First-principles data

CaCd2P2 (P-3m1) | r2SCAN meta-GGA | theoretical density: 4.84 g/cm³ | energy relative to competing phases: -102 meV atom⁻¹ | cohesive energy Ec: 2.92 eV atom⁻¹ [observed: density = 4.87 g/cm³ (CaAl2Si2 type, X-ray density, X-ray diffraction)]